[r2SCAN] La2AgS4 (No. 14): bulk modulus = 67 GPa
[r2SCAN + SOC] V2Co4Ni3 (No. 12): spin magnetisation = 0.62 T